Computed values

Within r2SCAN, Ti6C2O [#12] is found to have a conventional cell volume of 469.1 Å³ and a number of atoms in the cell of 36. Within AM05, Ni5GeSn [#123] is found to have a unit cell volume (7 atoms) of 89.60 Å³. aluminum orthotantalate [#13] was studied in MS0, where its unit cell volume equals 120.8 Å³, its number of formula units Z equals 2 and its volume per atom equals 10.06 Å³. CsTlTiH6 [#156] was studied in PBEsol, where its unit cell volume (Z = 1) equals 132.1 Å³ and its volume per atom equals 14.68 Å³.